formula & space group & system & method & near-Fermi-level density of states (DOS, window half-width ≈ 0.4 eV) [states/eV per atom] \\
\hline
LaAg5 & F-43m & neutral La-on-Ag antisite (16-fold site), 24-atom cell & DFT-r2SCAN & 0.554 \\
orthorhombic Hf2Co5B4 & Fmmm & Au substituting for Co (AuCo) (site 1 of 3), 1 out of 15 & DFT-HSE06 & 0.211 \\